DFT results

r²SCAN+rVV10 gives MnSbO4 in I4_1md a unit-cell volume of 261.8 Å³ and a number of atoms in the cell of 24. r²SCAN+U predicts that CuFeRhO4 in C2221 has a unit-cell volume of 594.7 Å³, a number of atoms in the cell of 56 and a volume per atom of 10.62 Å³. r²SCANh predicts that Sr4Lu6O13 in P2_1/m has a unit-cell volume of 654.6 Å³, a number of formula units Z of 2 and a volume per atom of 14.23 Å³. PET-OMAD-S (machine-learned potential) predicts that VIr2Rh in P4/mmm has a unit-cell volume (4 atoms) of 54.03 Å³. DFT (PBE) predicts that CdHgTe2 in P-4m2 has a unit-cell volume of 146.6 Å³ and a number of formula units Z of 1. DFT (r2SCAN) gives Lu3NbO7 in Cmmm a unit-cell volume of 285.1 Å³ and a number of formula units Z of 2. r²SCAN+rVV10 gives Y2Ni2Te in P-6m2 a unit-cell volume (5 atoms) of 109.7 Å³. DFT (PBEsol) predicts that Ca2Ag7AuP4 in Pm has a unit-cell volume of 251.4 Å³ and a number of formula units Z of 1. DFT (r2SCAN) gives eta-MgZn2 a unit-cell volume (12 atoms) of 192.1 Å³. DFT (PBE) gives Sm3Ru4Fe4B6 in Fmmm a unit-cell volume (68 atoms) of 884.7 Å³. GFN1-xTB (tight binding) gives Ga7P5Sb2 in R3m a unit-cell volume (hexagonal axes) of 1017 Å³, a number of atoms in the cell of 42 and a volume per atom of 24.21 Å³. DFT (PBEsol) predicts that ZrPt2Zn in P4/mmm has a unit-cell volume (4 atoms) of 64.05 Å³. DFT (r2SCAN) gives Sr3Ca4Ag in P4/mmm a unit-cell volume (Z = 1) of 341.4 Å³. r²SCAN+rVV10 gives K6InBi3 in P-1 a unit-cell volume (Z = 2) of 841.8 Å³. DFT (r2SCAN) predicts that monoclinic Cu2SnS3 has a unit-cell volume (24 atoms) of 479.5 Å³ and a volume per atom of 19.98 Å³. DFT-LDA predicts that HgMg5S3Se3 in P3m1 has a unit-cell volume (Z = 1) of 287.8 Å³.